First-principles data

With DFT (LDA), we obtain for BaTi4O9 (space group Pmmn) a ΔEf of -3.43 eV per atom.
Calculations on CsAuThSe3 (space group Cmcm, No. 63) with r²SCAN+rVV10 yield a ΔEf of -1.50 eV per atom.
Calculations on YMnSe3 (space group Pnma, No. 62) with DFT (r2SCAN) yield a ΔEf of -1.40 eV per atom.
With DFT (r2SCAN), we obtain for ordered Hf1.5Ti0.5Ni3 (space group Amm2, No. 38) a ΔEf of -0.43 eV per atom.
Calculations on TiZrSnSe6 (space group R3, No. 146) with DFT (r2SCAN) (remark: doubtful: it includes the strain energy of another functional's geometry) yield a ΔEf of -1.04 eV per atom.
With DFT (r2SCAN), we obtain for La3IrPd2Sn3 (space group P-62m, No. 189) a ΔEf of -0.97 eV per atom.
Calculations on Mo5Ag (space group P2/m, No. 10) with MACE-MPA-0 (machine-learned potential) yield a ΔEf of 0.25 eV per atom.
Calculations on Sc2Cu5Al5 (space group Pmmm, No. 47) with DFT (r2SCAN) yield a ΔEf of -0.40 eV per atom.
Calculations on Cu6MgOF11 (space group P1, No. 1) with DFT (r2SCAN) yield a ΔEf of -1.92 eV per atom.
With DFT-PBEsol, we obtain for CaPb4S5 (space group Immm, No. 71) a ΔEf of -0.89 eV per atom.
With DFT (r2SCAN), we obtain for ScAu8Zn2 (space group C2/m, No. 12) a ΔEf of -0.34 eV per atom.
Calculations on V3Cr2Fe (space group P4/mmm, No. 123) with DFT (r2SCAN) yield a ΔEf of -0.06 eV per atom.
Calculations on Ag5Ga2Al2 (space group C2/m, No. 12) with DFT (r2SCAN) yield a ΔEf of 0.04 eV per atom.
With r²SCAN+rVV10, we obtain for YNiZn3 (space group P21/m, No. 11) a ΔEf of -0.32 eV per atom.
With DFT (r2SCAN), we obtain for cementite (Fe3C) (space group Pnma) a ΔEf of 0.16 eV per atom. When it is measured, the formation enthalpy is 25.1 kJ/mol (298 K).
Calculations on ordered Al2S2Te0.5Se0.5 (space group Cm, No. 8) with r²SCAN+D3(BJ) yield a ΔEf of -1.06 eV per atom.